KNaTeO3·3H2O (space group P31c) / r²SCAN / mass-specific isochoric heat capacity at 298 K 0.761 J/(g K)
TlTaWO6 (space group Ima2) / r²SCAN / mass-specific isochoric heat capacity at 298 K 0.260 J/(g K)
Sr3Ga3SbSi2O14 (space group P321) / r²SCAN / mass-specific isochoric heat capacity at 298 K 0.474 J/(g K)
gadolinium digermanate (Gd2Ge2O7) (space group P41212) / r²SCAN / mass-specific isochoric heat capacity at 298 K 0.363 J/(g K)
terbium oxysulfide (Tb2O2S) (space group P-3m1) / r²SCAN / mass-specific isochoric heat capacity at 298 K 0.276 J/(g K)
InGaAl2O6 (space group C2/c) / r²SCAN / mass-specific isochoric heat capacity at 298 K 0.521 J/(g K)
Al10Ge2O19 (space group Cmc21) / r²SCAN / mass-specific isochoric heat capacity at 298 K 0.695 J/(g K)
BaCaTe2 (space group R-3m) / r²SCAN+rVV10 / mass-specific isochoric heat capacity at 298 K 0.225 J/(g K)
Sr3TbRhO6 (space group R-3c) / r²SCAN / mass-specific isochoric heat capacity at 298 K 0.368 J/(g K)
Sr3ZnPdO6 (space group R-3c) / r²SCAN / mass-specific isochoric heat capacity at 298 K 0.430 J/(g K)
Cs2NaVO4 (space group P21/m) / r²SCAN / mass-specific isochoric heat capacity at 298 K 0.405 J/(g K)
Cu2HgO4 (space group I41/amd) / r²SCAN / mass-specific isochoric heat capacity at 298 K 0.342 J/(g K)